First-principles data

- tetragonal Bi2CeO4Te in P4/mmm, tetragonal: r²SCAN+U mean atomic volume 18 Å^3/atom
- Ge4C in R3m: GFN1-xTB (tight binding) mean atomic volume 20 Å^3/atom
- trigonal ordered Cs0.5Rb0.5SnP in P3m1, trigonal: DFT-r2SCAN mean atomic volume 33 Å^3/atom
- monoclinic FeK2O3 in C2/c, monoclinic: r²SCAN+U mean atomic volume 15 Å^3/atom
- monoclinic Mn3Cr2C2 in C2/c, monoclinic: DFT-r2SCAN mean atomic volume 10 Å^3/atom
- ScSbSe2S in Pm: DFT (LDA) mean atomic volume 24 Å^3/atom
- Al0.867V0.133Sb in F-43m, cubic, randomly substituted solid solution: r²SCAN+rVV10 mean atomic volume 29 Å^3/atom
- NbCo2B4 in Immm: DFT-PBEsol mean atomic volume 8 Å^3/atom